According to r²SCAN, from the Fermi surface, Pt<sub>2</sub>Ag<sub>4</sub>Ga intermetallic (I4/mmm) has a mean plasma frequency of 7.43 eV.